Calculated properties

Compound; Symmetry; Case; Method; Remark; Result
Nb2CoPd; P4/mmm; -; DFT-r2SCAN; -; net magnetic moment 0.00 μB/atom
orthorhombic Zn3CaBa2; Cmmm; -; DFT-r2SCAN; -; "mean Bader charge (Ba) 1.02 e; mean Bader charge (Ca) 1.29 e; mean Bader charge (Zn) -1.11 e"
orthorhombic AlMnSi; Pnma; valence-band holes; r2SCAN + SOC; The undoped crystal's own electrons and holes change the coefficient by 10 μV/K or more up to 10¹⁸ per cm³ at 600 K and up to 10¹⁹ at 900 K, and the second set's often at heavier doping and lower temperature too. Those values, of which some even have their sign reversed, hang on the gap, and on giving electrons and holes the same relaxation time; "Seebeck coefficient at 900 K (doping 1e+18 per cm³) -41 μV/K; Seebeck coefficient at 900 K (doping 1e+19 per cm³) 312 μV/K; Seebeck coefficient at 900 K (doping 1e+20 per cm³) 380 μV/K; Seebeck coefficient at 900 K (doping 1e+21 per cm³) 203 μV/K"
orthorhombic PdIrB; Fdd2; -; DFT-r2SCAN; without LO-TO splitting; highest zone-center phonon frequency 720 cm-1
C8H20BiCuI5N; P-1; -; r2SCAN+rVV10; -; "field gradient Vzz (N) 0.139 ×10²¹ V/m²; field gradient's asymmetry (N) 0.51; quadrupole coupling size (N) 0.069 MHz; highest NQR line (N) 0.060 MHz; field gradient Vzz (Bi) -16.0 ×10²¹ V/m²; field gradient's asymmetry (Bi) 0.48"
rhombohedral Bi2MgTe4; R-3m; +3.6% [0001]/[1-100] shear strain; LDA (VWN); -; computed smallest direct gap 0.606 eV
GaGeTe(0001) on top of Bi4O7(010); -; -; r2SCAN+rVV10; -; "work of separation 0.209 J/m²; shortest distance across 3.74 Å; interface dipole 0.0134 eV"
rhombohedral Ge6As2Te9; R3m; -; DFT-HSE06; -; computed band gap 0.00 eV
monoclinic Mo2Zn3O9; P21/m; interstitial Zn; r2SCAN with HSE06 band edges; further charges may be stable; "zero phonon line (hole capture at charge +1) 3.21 eV; relaxation energy (hole capture at charge +1) 0.62 eV; mean phonon energy (hole capture at charge +1) 70 meV; lower bound on the Huang Rhys factor (hole capture at charge +1) 8.8; classical barrier to nonradiative capture (hole capture at charge +1) 2.71 eV; emission peak if radiative (hole capture at charge +1) 2.59 eV"
SnAs3; R-3m; -; DFT-r2SCAN; -; volume 24.4 Å³/atom
TiSi(210) on top of TiSi2(010) (Cmcm); -; -; r2SCAN+rVV10; -; "work of separation 3.17 J/m²; shortest distance across 2.40 Å; contact potential 0.53 eV"
Ca3PdGa3Ge2; P-62m; -; PET-OMAD-S (machine-learned potential); -; formation energy -0.67 eV/atom
tetragonal LiFrSe; P4/nmm; -; DFT-HSE06; -; computed band gap 2.86 eV
TlTbS2; R-3m; -; r2SCAN+rVV10; -; "elastic constant (C11) 97.1 GPa; elastic constant (C12) 27.4 GPa; elastic constant (C13) 34.0 GPa; elastic constant (C33) 90.6 GPa; elastic constant (C44) 30.8 GPa; elastic constant (C14) 12.0 GPa"
monoclinic Al3BN4; Cm; (010) slab, Al3BN4 termination above Al3BN4; DFT-r2SCAN; -; "filled surface states above valence top 0.14 eV; empty surface states below conduction bottom 1.05 eV; tensile surface stress averaged over directions -0.6 N/m"
monoclinic MoNb2Te6; C2/m; -; r2SCAN+rVV10; -; computed band gap 0.00 eV